Calculated properties

hybrid DFT (HSE06) gives Y$_\text{Al}$ in a-AlSiO (atomic ratio Al:Si:O = 25:12.5:62.5) (avg. over sites) (remark: this method missed its lab check; a learned potential made the glass; HSE06 spreads holes too much in silica; only 1 of 6 sites gave a value) a vertical level above valence band (charge 0 to +1) of -0.43 eV, a vertical level below conduction band (charge 0 to +1) of 6.33 eV, a vertical level above valence band (charge -1 to 0) of 4.60 eV and a vertical level below conduction band (charge -1 to 0) of 1.15 eV.